Computed values

Within PBEsol+D3(BJ), AsPO2F2 (P1) (remark: doubtful: it includes the strain energy of another functional's geometry) is found to have an energy of mixing from AsOF and POF in the Cc structure of -15.35 meV/atom.